Calculated properties

We ran DFT-r2SCAN on the (101) surface plane of triclinic Na2H4Te2O7 (P-1) (top layer TeO, then O, from the bulk band edges) and found that its surface electron affinity is 2.13 eV.